Simulation summary

r2SCAN+rVV10 gives ordered Sc2Te2.5S0.5 (space group No. 12) an interband ε2 (0.5 eV) of 1.8, an interband ε2 (0.75 eV) of 0.71, an interband ε2 (1 eV) of 0.80, an interband ε2 (1.25 eV) of 6.2, an interband ε2 (1.5 eV) of 11 and an interband ε2 (2 eV) of 14. r²SCAN predicts that Yb2Pd3AuSi4 (space group P-4m2) has an interband ε2 (3 eV) of 6.6 and an interband ε2 (5 eV) of 7.0. r²SCAN gives GaCu4Th2Si3 (space group No. 115) an interband ε2 (0.5 eV) of 55, an interband ε2 (0.75 eV) of 33, an interband ε2 (1 eV) of 28, an interband ε2 (1.25 eV) of 25, an interband ε2 (1.5 eV) of 21 and an interband ε2 (2 eV) of 23. r²SCAN gives AlRh2Mg3Y3 (space group No. 189) an interband ε2 (0.5 eV) of 77, an interband ε2 (0.75 eV) of 48, an interband ε2 (1 eV) of 31, an interband ε2 (1.25 eV) of 27, an interband ε2 (1.5 eV) of 32 and an interband ε2 (2 eV) of 20. r²SCAN gives Ga2Au4Mg2Sr3 (space group No. 164) an interband ε2 (3 eV) of 3.2 and an interband ε2 (5 eV) of 4.9. r²SCAN gives GaMnZr (space group No. 74) an interband ε2 (0.5 eV) of 61, an interband ε2 (0.75 eV) of 44, an interband ε2 (1 eV) of 31, an interband ε2 (1.25 eV) of 24, an interband ε2 (1.5 eV) of 21 and an interband ε2 (2 eV) of 18. r²SCAN predicts that TaV3C2 (space group Imma) has an interband ε2 (3 eV) of 15 and an interband ε2 (5 eV) of 9.6. r²SCAN gives Zn2AuRh (space group No. 123) an interband ε2 (0.5 eV) of 35, an interband ε2 (0.75 eV) of 55, an interband ε2 (1 eV) of 34, an interband ε2 (1.25 eV) of 28, an interband ε2 (1.5 eV) of 25 and an interband ε2 (2 eV) of 15. r²SCAN predicts that Au5Ca6 (space group No. 71) has an interband ε2 (0.5 eV) of 107, an interband ε2 (0.75 eV) of 52, an interband ε2 (1 eV) of 24, an interband ε2 (1.25 eV) of 15, an interband ε2 (1.5 eV) of 8.1 and an interband ε2 (2 eV) of 2.9. r²SCAN predicts that CaNi2Ge (space group Pmmn) has an interband ε2 (3 eV) of 8.9 and an interband ε2 (5 eV) of 6.5. r²SCAN gives Pr4C2Cl5 (space group No. 71) an interband ε2 (3 eV) of 11 and an interband ε2 (5 eV) of 1.2. r²SCAN predicts that Ir3Co (space group No. 123) has an interband ε2 (3 eV) of 17 and an interband ε2 (5 eV) of 6.6.